Oxygen vacancy migration in orthorhombic calcium tin oxide (ion charge: -2, path: the easiest that leads in all three directions) was studied in r2SCAN on a learned potential's paths, where its migration barrier E$_{m}$ for 3D percolation equals 0.75 eV.